dilithium cyanamide (space group #139) was studied in HSE06 hybrid DFT, where its calculated band gap equals 4.93 eV.

Pb₃O₂(OH)Cl (space group #26) was studied in r²SCAN+rVV10, where its net moment equals 0.00 μB per atom.

PdNiAu₂Sn₄ (space group #164) was studied in r2SCAN meta-GGA, where its calculated band gap equals 0.00 eV.

SiGe (space group #51) (under biaxial strain of -1% in the (100) plane) was studied in GFN1-xTB (tight binding), where its lowest optical phonon at the zone centre (negative if imaginary) equals 77.63 cm⁻¹.